Simulation summary

Q: What does r²SCAN give for SmTbN2 (#166) (remark: 4f levels left out)?
A: The convex hull distance ΔE_hull is 6 meV/atom and the D_calc is 9.01 g/cm³.

In experiments on Bi2Hg3S2Cl8 (monoclinic), the density is 5.744 g/cm³ (calculated from X-ray cell).
Task: estimate the r2SCAN+rVV10 result for Bi2Hg3S2Cl8 (C2/m).
Answer: convex hull distance ΔE_hull 0.0 meV/atom, E_coh 2.53 eV/atom, D_calc 5.71 g/cm³ and formation energy E_f calculated with spin–orbit coupling (SOC) -0.877 eV/atom

Q: What does r²SCAN give for SrPd4F12 (#204)?
A: The convex hull distance ΔE_hull is 55 meV/atom, the E_coh is 3.60 eV/atom and the D_calc is 4.68 g/cm³.

Q: What does r²SCAN give for Ba8AuSn2 (#12)?
A: The convex hull distance ΔE_hull is 55 meV/atom, the E_coh is 2.91 eV/atom, the D_calc is 5.14 g/cm³ and the formation energy E_f calculated with spin–orbit coupling (SOC) is -0.523 eV/atom.

Task: estimate the r2SCAN+rVV10 result for Sr2YInTe5 (#36).
Answer: convex hull distance ΔE_hull 12 meV/atom, E_coh 4.09 eV/atom, D_calc 5.53 g/cm³ and formation energy E_f calculated with spin–orbit coupling (SOC) -1.479 eV/atom

Task: estimate the r²SCAN result for TlGaTeO6 (P-31c).
Answer: convex hull distance ΔE_hull 3 meV/atom, E_coh 4.00 eV/atom, D_calc 7.64 g/cm³ and formation energy E_f calculated with spin–orbit coupling (SOC) -1.287 eV/atom

Q: What does r2SCAN+rVV10 give for Cs2Li2TiS4 (#132)?
A: The convex hull distance ΔE_hull is 0.0 meV/atom, the E_coh is 4.08 eV/atom and the D_calc is 3.16 g/cm³.

Q: What does r2SCAN+U give for EuFeP2O7 (#2)?
A: The convex hull distance ΔE_hull is 15 meV/atom and the D_calc is 4.72 g/cm³.